Simulation summary

Task: estimate the PET-OMAD-S (machine-learned potential) result for rhombohedral ordered In$_{0.8}$Al$_{0.2}$P$_{0.2}$Sb$_{0.8}$ [R3m, #160].
Answer: unit cell volume (hexagonal axes, 30 atoms) 945.6 Å³

Q: What does LDA give for tetragonal NbZrCu$_{2}$ [P4mm, #99]?
A: The unit cell volume is 61.27 Å³, the number of atoms in the cell is 4 and the volume per atom is 15.32 Å³.

Task: estimate the r²SCAN result for orthorhombic PdPtCu$_{4}$ [Cmcm, #63].
Answer: unit cell volume 306.2 Å³, number of atoms in the cell 24 and volume per atom 12.76 Å³

Q: What does PET-MAD-S 1.6+D3(BJ) (machine-learned potential) give for Na₂AgCuTe₂ (sodium silver copper telluride) [P-6m2]?
A: The unit cell volume (6 atoms) is 145.9 Å³.

Task: estimate the PBEsol result for tetragonal Cs$_{2}$NaLiSe$_{2}$ [P$\bar{4}$m2, #115].
Answer: unit cell volume 183.6 Å³ and number of formula units Z 1

Task: estimate the SevenNet-0 (machine-learned potential) result for LiGaSe2 [P-4m2].
Answer: unit cell volume 96.09 Å³, number of formula units Z 1 and volume per atom 24.02 Å³

Q: What does r2SCAN+U give for tetragonal Ba$_{4}$CaLaFe$_{6}$O$_{16}$ [P4/mmm, #123]?
A: The unit cell volume (Z = 1) is 368.2 Å³ and the volume per atom is 13.15 Å³.

Q: What does PBEsol give for SrPtGa2 [R-3m]?
A: The unit cell volume (hexagonal axes, Z = 3) is 260.1 Å³.